DFT results

TiTeS in P3m1 | r²SCAN+D4 | hyperbolic bandwidth: 0.00 eV | CIELAB chroma: 9 | lightness in CIE L*a*b* colour space: 69 | a* value: -8 | b* color value (+ yellow, − blue): 4 | lowest plasma energy E_p over electric-field directions: 0.50 eV